Simulation summary

Crystal  Space group  Functional  Calculated smallest valence-to-conduction band separation at the same k-point [eV]  Calculated band gap in the presence of spin-orbit coupling [eV]  Calculated min. direct gap (incl. SOC) [eV]
SrSn3Te4  P4/mmm  HSE06  0.53  0.27  0.27